[HSE06@PBE] GaN, ε_biax = -3% in the (0001) plane, all other strains zero: calculated VBM–CBM gap = 3.5 eV; vs measured: unstrained GaN (2H, P63mc): band gap 3.39 eV (300 K)